Calculated properties

At the DFT-PBEsol level, Mg3P2 (P-3m1, no. 164) shows a ΔHf of -0.65 eV atom⁻¹. Measurements on Mg3P2 (Ia-3) find a formation enthalpy of -464.42 kJ/mol (298 K).
At the DFT-PBE level, V6Ta2Ti (I41/amd, no. 141) shows an atomic volume of 15.0 Å^3/atom.